[HSE06 hybrid DFT] cubic InZnMg in No. 216: calculated energy gap = 0.0 eV